La on H-passivated 2-atomic-layer AlP on GaP(110) was studied in r²SCAN, where its electron barrier equals 1.04 eV.